Simulation summary

With PET-OMat-S (machine-learned potential), we obtain for VFe2 (space group P-3m1, trigonal) a unit cell volume of 34.61 Å³ and a number of formula units Z of 1.

With HSE06 hybrid DFT, we obtain for Li2BeO2 (space group Iba2, orthorhombic) a cell volume V of 152.4 Å³ and a number of atoms in the cell of 20.